Simulation summary

compound	symmetry	system	theory	remark	most positive stable charge state [e]
monoclinic ZrO2	P21/c	Sr on Zr's site next to a vacancy of O	HSE06	the host may rearrange around Sr_Zr–v_O(+2); shallow levels aren't counted	2